Computed values

Formula  Space group  Method  Remark  Result
Ba2ULi2S5  C2/m  PBEsol  -  unit cell volume (Z = 2) 467.8 Å³
CsRb2KAu4  P4/mmm  PBE  -  cell volume V 364.7 Å³; number of formula units Z 1
hexagonal diamond silicon  P6_3/mmc  WC  -  unit cell volume 81.48 Å³; number of atoms in the cell 4
RhCo  R-3m  MACE-MPA-0 (machine-learned potential)  not the ground state  unit cell volume (hexagonal axes, Z = 3) 77.76 Å³
M-neodymium niobate  -  r2SCAN  -  unit cell volume (24 atoms) 321.8 Å³
RbTl3Si2Se6  P1  r2SCAN  -  conventional cell volume (12 atoms) 373.1 Å³
PbHfO2S  P4/mmm  PET-MAD-S 1.6 (machine-learned potential)  -  unit-cell volume (5 atoms) 87.13 Å³
MgAgCu2  I4/mmm  SG4  -  cell volume 114.1 Å³; number of atoms in the cell 8
rock-salt ZrC  Fm-3m  PET-OMAD-S (machine-learned potential)  -  unit-cell volume (Z = 4) 101.7 Å³
GaAlN2  R3m  PET-OMat-S (machine-learned potential)  -  volume of the conventional unit cell (hexagonal axes, 24 atoms) 268.7 Å³
CeNi5B2  Immm  r2SCAN  -  volume of the unit cell 179.0 Å³; number of atoms in the cell 16
Sr2(NO3)(OH)3  P-62m  r2SCAN  -  unit cell volume (12 atoms) 133.9 Å³